Fe4GeP3Sr2 [Amm2], strained +1.5% in shear between [100] and [010] by PBEsol+DMFT -> Sommerfeld coefficient γ 17.58 mJ/(mol K²)
ruthenium sesquisilicide (Ru2Si3) [P6_3/mmc] by PBEsol+DMFT -> Sommerfeld coefficient γ 6.320 mJ/(mol K²)
Al2RuW [Cmcm] by PBEsol+DMFT -> Sommerfeld coefficient γ 8.224 mJ/(mol K²)
2H-NbTe2 [P63/mmc], sheet, 1 layer by PBEsol+DMFT -> Sommerfeld coefficient γ 10.149 mJ/(mol K²)
Pt6TiY [P4/mmm], strained +3.38% in shear between [110] and [001] by PBEsol+DMFT -> Sommerfeld coefficient γ 8.480 mJ/(mol K²)
IrCoCu2Al6 [P3m1], +2.25% shear strain between [0001] and [1-100] by PBEsol+DMFT -> Sommerfeld coefficient γ 5.74 mJ/(mol K²)
BaRuIrAs2 [I-4m2], (100) surface, 6.1 Å film by PBEsol+DMFT -> Sommerfeld coefficient γ 5.280 mJ/(mol K²)
Al4Co5Ge [P4/mmm] by PBEsol+DMFT -> Sommerfeld coefficient γ 23.98 mJ/(mol K²)